{"formula": "Pr₃Os₄Al₁₂ intermetallic", "sg": "P6₃/mmc, hexagonal", "xc": "r²SCAN", "remark": "4f moments left out", "net magnetic moment [μB per formula unit]": 0.80}
{"formula": "Fe₂NiIr₅ intermetallic", "sg": "I4/mmm, tetragonal", "xc": "r²SCAN", "total magnetic moment [μB/formula unit]": 0.00}